At the r2SCAN with HSE06 band edges level, the Cl_{O} defect in Ba4Ta2O9 (space group P63/m, #176) (site 12i at 0.11 0.36 0.61) (remark: further charges may be stable) shows a number of unpaired spins in charge state +1 of 0.00, a number of unpaired spins in charge state 0 of 1 and a number of unpaired spins in charge state -1 of 0.00.
At the r2SCAN with HSE06 band edges level, Y on Ti's site in orthorhombic Y2TiO5 (space group Pnma) shows a number of unpaired spins in charge state +2 of 1, a number of unpaired spins in charge state +1 of 0.00, a number of unpaired spins in charge state 0 of 1 and a number of unpaired spins in charge state -1 of 0.00.
According to r2SCAN with HSE06 band edges, the O_{Br} defect in Ba2(BO3)Br (space group P-3m1, #164) has a number of unpaired spins in charge state 0 of 1 and a number of unpaired spins in charge state -1 of 0.00.
According to r2SCAN with HSE06 band edges, the Al_{Zr} defect in Sr7Zr(BO3)6 (space group R-3, #148) (remark: further charges may be stable) has a number of unpaired spins in charge state 0 of 1 and a number of unpaired spins in charge state -1 of 0.00.
At the r2SCAN with HSE06 band edges level, the V_{Li} defect in LiGaSi2O6 clinopyroxene (space group C2/c, #15) (remark: further charges may be stable; The perfect crystal gains by a distortion that a defect or a carrier set off in another calculation, so it is probably unstable at 0 K, and these numbers are for the undistorted form) shows a number of unpaired spins in charge state 0 of 1 and a number of unpaired spins in charge state -1 of 0.00.
According to r2SCAN+rVV10 with HSE06 band edges, As on Se's site in HfSe3 (space group P21/m) (site 2e at 0.61 0.25 0.83) has a number of unpaired spins in charge state +1 of 0.00, a number of unpaired spins in charge state 0 of 1 and a number of unpaired spins in charge state -1 of 0.00.
At the r2SCAN with HSE06 band edges level, the O_{S} defect in RbPt2S3 (space group R-3m, #166) shows a number of unpaired spins in charge state 0 of 0.00 and a number of unpaired spins in charge state -1 of 1.
According to r2SCAN+rVV10 with HSE06 band edges, the V_{B} defect in Na2B12I12 (space group P-1, #2) (site 2i at 0.31 0.52 0.04) has a number of unpaired spins in charge state +1 of 0.00, a number of unpaired spins in charge state 0 of 1 and a number of unpaired spins in charge state -1 of 0.00.
At the r2SCAN with HSE06 band edges level, the V_{O} defect in rubidium niobate (RbNbO3) (space group P4mm, #99) (site 2c at 0.5 0 0.6) (remark: further charges may be stable) shows a number of unpaired spins in charge state +2 of 0.00 and a number of unpaired spins in charge state +1 of 1.
According to r2SCAN with HSE06 band edges, Si on Ta's site in B-Ta2O5 (space group C2/c) has a number of unpaired spins in charge state +3 of 2 and a number of unpaired spins in charge state -1 of 0.00.
At the r2SCAN with HSE06 band edges level, Mn on Ge's site in CdGeN2 (space group I-42d) shows a number of unpaired spins in charge state +2 of 1, a number of unpaired spins in charge state +1 of 2 and a number of unpaired spins in charge state 0 of 3.
According to r2SCAN with HSE06 band edges, vanadium at the cadmium position in Na3Cd2AsO6 (space group C2/m, #12) has a number of unpaired spins in charge state +2 of 1, a number of unpaired spins in charge state +1 of 2 and a number of unpaired spins in charge state 0 of 1.
According to r2SCAN with HSE06 band edges, the Al_{Ca} defect in monocalcium aluminate (CaAl2O4) (space group P21/c, #14) (site 4e at 0.0 0.21 0.13) has a number of unpaired spins in charge state +1 of 0.00, a number of unpaired spins in charge state 0 of 1 and a number of unpaired spins in charge state -1 of 0.00.
At the r2SCAN with HSE06 band edges level, the O_{i} defect in yttrium orthovanadate (YVO4) (space group Cmcm, #63) shows a number of unpaired spins in charge state +2 of 0.00, a number of unpaired spins in charge state +1 of 1, a number of unpaired spins in charge state 0 of 0.00, a number of unpaired spins in charge state -1 of 1 and a number of unpaired spins in charge state -2 of 0.00.
According to r2SCAN+rVV10 with HSE06 band edges, the Se_{Cl} defect in octachloronaphthalene (C10Cl8) (space group P21/c, #14) (site 4e at 0.47 0.5 0.16) has a number of unpaired spins in charge state 0 of 1 and a number of unpaired spins in charge state -1 of 0.00.
According to r2SCAN+rVV10 with HSE06 band edges, Cl on S's site in Se2S (space group C2) has a number of unpaired spins in charge state +1 of 0.00, a number of unpaired spins in charge state 0 of 1 and a number of unpaired spins in charge state -1 of 0.00.
According to r2SCAN+rVV10 with HSE06 band edges, the Bi_{Te} defect in bismuth telluroiodide (BiTeI) (space group P21/m, #11) (remark: further charges may be stable) has a number of unpaired spins in charge state +3 of 0.00, a number of unpaired spins in charge state 0 of 1 and a number of unpaired spins in charge state -1 of 0.00.
At the r2SCAN with HSE06 band edges level, the V_{B} defect in Ag2InBSe4 (space group I-4, #82) (remark: further charges may be stable) shows a number of unpaired spins in charge state +1 of 0.00, a number of unpaired spins in charge state 0 of 1, a number of unpaired spins in charge state -1 of 2, a number of unpaired spins in charge state -2 of 1 and a number of unpaired spins in charge state -3 of 0.00.
According to r2SCAN+rVV10 with HSE06 band edges, Al on Sn's site in 4H-SnS2 (space group P63mc) has a number of unpaired spins in charge state +1 of 0.00, a number of unpaired spins in charge state 0 of 1 and a number of unpaired spins in charge state -1 of 0.00.
According to r2SCAN+rVV10 with HSE06 band edges, interstitial S in HgCdS2 (space group Pmn21) (remark: further charges may be stable) has a number of unpaired spins in charge state +3 of 1, a number of unpaired spins in charge state +1 of 1 and a number of unpaired spins in charge state 0 of 0.00.
According to r2SCAN with HSE06 band edges, N on O's site in Dy2O3 (space group Ia-3) has a number of unpaired spins in charge state +3 of 2, a number of unpaired spins in charge state +2 of 1, a number of unpaired spins in charge state +1 of 0.00, a number of unpaired spins in charge state 0 of 1 and a number of unpaired spins in charge state -1 of 0.00.
According to r2SCAN with HSE06 band edges, the V_{Bi} defect in KBi2CuS4 (space group Cmc21, #36) (site 4a at 0 0.35 0.21) (remark: further charges may be stable) has a number of unpaired spins in charge state +1 of 0.00, a number of unpaired spins in charge state -2 of 1 and a number of unpaired spins in charge state -3 of 0.00.
At the r2SCAN with HSE06 band edges level, the V_{Sr} defect in strontium trisulfide (SrS3) (space group P-421m, #113) (remark: further charges may be stable) shows a number of unpaired spins in charge state 0 of 2, a number of unpaired spins in charge state -1 of 1 and a number of unpaired spins in charge state -2 of 0.00.
According to r2SCAN with HSE06 band edges, the Mn_{Sb} defect in Ba2LaSbO6 (space group R-3, #148) has a number of unpaired spins in charge state -1 of 3, a number of unpaired spins in charge state -2 of 4 and a number of unpaired spins in charge state -3 of 5.